barium nickel tantalum oxide Ba4NiTa10O30 [C2, #5] | r2SCAN+U | calculated density: 7.95 g/cm^3